Simulation summary

PBEsol+DMFT predicts that dicobalt boride (Co2B) (space group #140) has a Sommerfeld coefficient of 32.19 mJ/(mol K²). Measurements on Co2B (I4/mcm) find a Sommerfeld coefficient of 13.401 mJ/(mol K²). r2SCAN+rVV10 gives InSb3F18 (space group #165) a vibrational entropy at 50 K of 64 J/(mol K), a vibrational entropy at 100 K of 178 J/(mol K), a vibrational entropy at 200 K of 387 J/(mol K), a vibrational entropy at 298 K of 550 J/(mol K), a vibrational entropy at 600 K of 889 J/(mol K) and a vibrational entropy at 1000 K of 1157 J/(mol K). PBEsol+DMFT predicts that a (10-10)-oriented Ti6Pb2O surface (space group #164) (10.3 Å thick film) has a Sommerfeld coefficient of 32.553 mJ/(mol K²). PBEsol+DMFT predicts that LiRh2Al (space group #225) has a Sommerfeld coefficient of 4.444 mJ/(mol K²). r2SCAN predicts that Mg14ZrSn (space group #38) has a distance to the convex hull of 55 meV/atom, a cohesive energy of 2.08 eV atom⁻¹, an electronic DOS g(EF) of 0.44 per eV per atom, an unrenormalised electronic heat capacity coefficient of 16.5 mJ/(mol K²), a density of 2.55 g/cm³ and a formation energy with SOC of -0.028 eV atom⁻¹. r2SCAN+rVV10 predicts that ZnC6H2O4N2·2H2O (space group #2) has a vibrational entropy at 50 K of 21 J/(mol K), a vibrational entropy at 100 K of 69 J/(mol K), a vibrational entropy at 200 K of 164 J/(mol K), a vibrational entropy at 298 K of 248 J/(mol K), a vibrational entropy at 600 K of 458 J/(mol K) and a vibrational entropy at 1000 K of 659 J/(mol K). PBEsol gives CsCl-type MgLa an isotropically averaged linear thermal expansion coefficient (TEC) at 300 K of 12.99 ppm/°C, an average Grüneisen parameter at 300 K of 1.051, a heat capacity at 300 K under constant pressure of 49.98 J/(mol K) and a S(298.15 K) of 82.54 J/(mol K). In experiments on it, the standard entropy is 22.35 cal/(mol K) (298 K). r2SCAN predicts that CrCoIr6 (space group #123) has a distance to the convex hull of 33 meV/atom, a cohesive energy of 6.47 eV atom⁻¹, an electronic DOS g(EF) of 0.77 per eV per atom, an unrenormalised electronic heat capacity coefficient of 14.56 mJ/(mol K²), a density of 19.18 g/cm³ and a formation energy with SOC of -0.106 eV atom⁻¹. r2SCAN+rVV10 gives ordered In0.875Al0.125Sb (space group #216) an equilibrium volume at 300 K of 34.09 A^3/atom, a density ρ at T = 300 K of 5.49 g/cm³, a B_static of 47 GPa, a bulk modulus at 0 K of 47 GPa, a bulk modulus at 300 K of 46 GPa and a heat capacity at constant pressure (T = 300 K) of 48.2 J/(mol K). r2SCAN gives TaRhGe (space group #187) a distance to the convex hull of 86 meV/atom, a cohesive energy of 6.29 eV atom⁻¹, an electronic DOS g(EF) of 0.21 per eV per atom, an unrenormalised electronic heat capacity coefficient of 1.47 mJ/(mol K²), a density of 13.01 g/cm³ and a formation energy with SOC of -0.528 eV atom⁻¹. r2SCAN gives Ag2(BF4)F2 (space group Pmc21) a distance to the convex hull of 38 meV/atom, a cohesive energy of 4.00 eV atom⁻¹, an electronic DOS g(EF) of 0.22 per eV per atom, an unrenormalised electronic heat capacity coefficient of 4.59 mJ/(mol K²) and a density of 4.25 g/cm³. r2SCAN+rVV10 predicts that Ca3MgNi2 (space group C2/m) has a distance to the convex hull of 42 meV/atom, a cohesive energy of 3.10 eV atom⁻¹, an electronic DOS g(EF) of 0.60 per eV per atom, an unrenormalised electronic heat capacity coefficient of 8.46 mJ/(mol K²) and a density of 2.72 g/cm³.